{"compound": "Sn3W(PO4)6", "space_group": "R3", "method": "DFT-r2SCAN", "r.m.s. amplitude of thermal vibration of Sn along the c-axis at T = 298 K [angstrom]": 0.070, "r.m.s. amplitude of thermal vibration of Sn transverse to the c-axis at T = 298 K [angstrom]": 0.067, "r.m.s. amplitude of thermal vibration of W along the c-axis at T = 298 K [angstrom]": 0.064, "r.m.s. amplitude of thermal vibration of W transverse to the c-axis at T = 298 K [angstrom]": 0.061, "r.m.s. amplitude of thermal vibration of P along the c-axis at T = 298 K [angstrom]": 0.077, "r.m.s. amplitude of thermal vibration of P transverse to the c-axis at T = 298 K [angstrom]": 0.070}